DFT results

## BiGaIn2 in #123
r2SCAN+rVV10 results
width of the energy range where the principal components of Re ε differ in sign: 0.00 eV
interband ε_2 averaged over 800–2500 nm: 72

## Ga3La2Ge4 in #64
r2SCAN results
width of the energy range where the principal components of Re ε differ in sign: 0.15 eV
interband ε_2 averaged over 800–2500 nm: 55